Computed values

BEEF-vdW predicts that monoclinic KSi2P3 (C2/c) has a unit-cell volume of 2218 Å³, a number of atoms in the cell of 96 and a volume per atom of 23.10 Å³.
MS-PBEl gives hexagonal La2CdCuSi2 (P-6m2) a unit cell volume of 139.4 Å³, a number of atoms in the cell of 6 and a volume per atom of 23.24 Å³.
DFT-PBEsol predicts that rhombohedral W2CSi (R-3m) has a volume of the unit cell (hexagonal axes) of 151.4 Å³ and a number of atoms in the cell of 12.
PET-OMat-S (machine-learned potential) gives orthorhombic Ga2Al2AsP3 (Fmm2) a conventional cell volume of 688.6 Å³, a number of formula units Z of 4 and a volume per atom of 21.52 Å³.
SevenNet-l3i5 (machine-learned potential) gives trigonal MgYNi2P2 (P-3m1) a unit cell volume (6 atoms) of 95.58 Å³ and a volume per atom of 15.93 Å³.
DFT-r2SCAN gives tetragonal SrPo6Te2 (P4/nmm) a volume of the conventional unit cell (Z = 4) of 1333 Å³.
DFT-r2SCAN gives monoclinic Ca5Ga2Sn5 (C2/m) a unit cell volume of 654.0 Å³, a number of formula units Z of 2 and a volume per atom of 27.25 Å³.
DFT-r2SCAN predicts that trigonal SnB6 (P-3m1) has a unit cell volume (Z = 6) of 475.9 Å³.
vdW-DF2 gives hexagonal YNi3B2 (P6/mmm) a unit cell volume (6 atoms) of 72.01 Å³.
HSE12 gives cubic FeMn (Pm-3m) (remark: doubtful) a cell volume (2 atoms) of 30.57 Å³.
Stillinger-Weber (force field) predicts that Cd4SSeTe2 (P3m1) has a unit cell volume of 239.4 Å³ and a number of formula units Z of 1.
HSE06+D3(BJ) predicts that orthorhombic Hf4Ni4BiSb3 (Fmm2) has a cell volume of 939.3 Å³, a number of atoms in the cell of 48 and a volume per atom of 19.57 Å³.
GFN1-xTB (tight binding) gives InAl6P7 (Imm2) a conventional cell volume of 620.9 Å³, a number of atoms in the cell of 28 and a volume per atom of 22.18 Å³.
DFT-r2SCAN gives tetragonal Ti31N38 (P-4m2) a unit cell volume of 788.7 Å³, a number of formula units Z of 1 and a volume per atom of 11.43 Å³.
SCAN+rVV10 gives ScRhTe (F-43m) a volume of the unit cell (Z = 4) of 241.4 Å³.
PET-OMat-S (machine-learned potential) gives tetragonal La2FeAlO6 (P4/mmm) a cell volume (10 atoms) of 113.2 Å³ and a volume per atom of 11.32 Å³.